r2SCAN meta-GGA run on Ag₂Pb₂NpO₆ (silver lead neptunium oxide) (space group C2/m) finished: magnetic moment per formula unit = 1.00 μB
r2SCAN meta-GGA run on TaWMn₃Ge (tantalum tungsten manganese germanide) (space group P6₃mc) (remark: the magnetic order is undecided) finished: magnetic moment per formula unit = 0.00 μB
r2SCAN meta-GGA run on Bi₁₃O₂₀ (bismuth oxide) (space group I23) finished: net magnetic moment = 1.00 μB per formula unit
HSE06 hybrid DFT run on lead(IV) sulfide (PbS₂) (space group I4/mcm) finished: net moment per formula unit = 0.00 μB